Computed values

Formula; Space group; Functional; Energy separation between the spin-up and spin-down conduction band minima [eV]; Renormalisation factor Z at the valence-band maximum; Spectral weight of the quasiparticle peak at the CBM
NbVF6 (niobium vanadium fluoride); #2; GW (G₀W₀@r2SCAN); 0.57; 0.53; 0.57